Tl2SnS3 in C2/m / r²SCAN / ΔHf -0.50 eV/atom
titanium nickel antimonide TiNi5Sb in P4/mmm / r²SCAN / electronic density of states at the Fermi level N(EF) 0.64 per eV per atom
magnesium zinc chromium oxide Mg14ZnCrO16 in Pmmm / r2SCAN+U / c-axis hole effective mass 1.4 m_0 / hole mass along the a-axis 1.5 m_0
L12 NbIr3, uniaxially strained by +3% along [111], zero transverse strain / HSE06 / wavenumber of the lowest-lying optical phonon at the Brillouin zone centre (negative if imaginary) 112.5 cm^-1
rutile HfO2, temperature: 300, grain: 20 / Boltzmann equation in r2SCAN / isotropic average of the lattice thermal conductivity tensor at 300 K (Boltzmann transport, r2SCAN meta-GGA) 26.37 W m-1 K-1 / smallest principal value of the lattice thermal conductivity tensor at 300 K from the Boltzmann transport equation with r²SCAN 22.34 W m-1 K-1 / ratio of maximum to minimum directional lattice thermal conductivity at 300 K from the Boltzmann transport equation with the r2SCAN functional 1.54 / average frequency-normalised phonon linewidth at 300 K (Boltzmann transport, r2SCAN) 1.42 % / proportion of κL due to wave-like phonon tunnelling at 300 K (Boltzmann equation, r2SCAN) 0.80 % / isotropically averaged lattice contribution to the thermal conductivity for a crystallite size of 20 nm at 300 K (DFT, r2SCAN) 8.9 W m-1 K-1; vs experimental value: HfO2 (phase not stated): thermal conductivity 1.7 W/(m K) (298 K, typical insulator ceramic, specific gravity 9.0)
BP3O6N2 in P1, (11-2) surface / r²SCAN / E_surf 1.08 J/m²
ordered PtIn0.2Al0.8 in P4/mmm / MACE-MPA-0 (machine-learned potential) / wavenumber of the lowest-lying optical phonon at the Brillouin zone centre (negative if imaginary) 19.02 cm^-1
praseodymium aluminum germanide PrAlGe in I41md, (101) surface plane, Pr-terminated, with Ge beneath / r²SCAN / workfunction 2.59 eV